Computed values

Crystal; Symmetry; Method; Result
FeZr6Cl14; Cmce; r²SCAN+rVV10; "rms vibrational amplitude of iron along a single axis at T = 0 K 0.036 Å; rms vibrational amplitude of zirconium along a single axis at T = 0 K 0.039 Å; rms vibrational amplitude of chlorine along a single axis at T = 0 K 0.059 Å"
Ta1 W3; #63; r²SCAN; "rms vibrational amplitude of tantalum along a single axis at T = 0 K 0.025 Å; rms vibrational amplitude of tungsten along a single axis at T = 0 K 0.025 Å"
LaB5O9; P21/c; r²SCAN; "rms vibrational amplitude of lanthanum along a single axis at T = 0 K 0.033 Å; rms vibrational amplitude of boron along a single axis at T = 0 K 0.051 Å; rms vibrational amplitude of oxygen along a single axis at T = 0 K 0.054 Å"
Sb4 Se3; #166; r²SCAN+rVV10; "rms vibrational amplitude of antimony along a single axis at T = 0 K 0.045 Å; rms vibrational amplitude of selenium along a single axis at T = 0 K 0.047 Å"
O4 Ta1 V1; #12; r²SCAN+U; "rms vibrational amplitude of tantalum along a single axis at T = 0 K 0.026 Å; rms vibrational amplitude of vanadium along a single axis at T = 0 K 0.037 Å; rms vibrational amplitude of oxygen along a single axis at T = 0 K 0.056 Å"
As1 Bi1 Ca3; #59; r²SCAN+rVV10; "rms vibrational amplitude of calcium along a single axis at T = 0 K 0.058 Å; rms vibrational amplitude of bismuth along a single axis at T = 0 K 0.038 Å; rms vibrational amplitude of arsenic along a single axis at T = 0 K 0.044 Å"
La1 Mg2 N4 Nb1; #31; r²SCAN; "rms vibrational amplitude of lanthanum along a single axis at T = 0 K 0.036 Å; rms vibrational amplitude of magnesium along a single axis at T = 0 K 0.051 Å; rms vibrational amplitude of niobium along a single axis at T = 0 K 0.032 Å; rms vibrational amplitude of nitrogen along a single axis at T = 0 K 0.056 Å"
Al9 Fe2; #14; r²SCAN; "rms vibrational amplitude of iron along a single axis at T = 0 K 0.038 Å; rms vibrational amplitude of aluminum along a single axis at T = 0 K 0.056 Å"
D011 nickel trialuminide; -; r²SCAN; "rms vibrational amplitude of nickel along a single axis at T = 0 K 0.040 Å; rms vibrational amplitude of aluminum along a single axis at T = 0 K 0.053 Å"
Ba6 O1 P3; #36; r²SCAN+rVV10; "rms vibrational amplitude of barium along a single axis at T = 0 K 0.044 Å; rms vibrational amplitude of phosphorus along a single axis at T = 0 K 0.061 Å; rms vibrational amplitude of oxygen along a single axis at T = 0 K 0.070 Å"
Li10 O9 Zn4; #137; r²SCAN; "rms vibrational amplitude of lithium along a single axis at T = 0 K 0.078 Å; rms vibrational amplitude of zinc along a single axis at T = 0 K 0.042 Å; rms vibrational amplitude of oxygen along a single axis at T = 0 K 0.055 Å"
potassium tetrafluoroindate (KInF4); #62; r²SCAN; "rms vibrational amplitude of potassium along a single axis at T = 0 K 0.063 Å; rms vibrational amplitude of indium along a single axis at T = 0 K 0.038 Å; rms vibrational amplitude of fluorine along a single axis at T = 0 K 0.072 Å"
Sc3S4; C2/m; r²SCAN; "rms vibrational amplitude of scandium along a single axis at T = 0 K 0.046 Å; rms vibrational amplitude of sulfur along a single axis at T = 0 K 0.049 Å"
Cu2 Fe1 S4 Si1; #121; r²SCAN; "rms vibrational amplitude of copper along a single axis at T = 0 K 0.052 Å; rms vibrational amplitude of iron along a single axis at T = 0 K 0.048 Å; rms vibrational amplitude of silicon along a single axis at T = 0 K 0.048 Å; rms vibrational amplitude of sulfur along a single axis at T = 0 K 0.049 Å"
Li1 Na1 Se1; #62; r²SCAN; "rms vibrational amplitude of sodium along a single axis at T = 0 K 0.072 Å; rms vibrational amplitude of lithium along a single axis at T = 0 K 0.091 Å; rms vibrational amplitude of selenium along a single axis at T = 0 K 0.046 Å"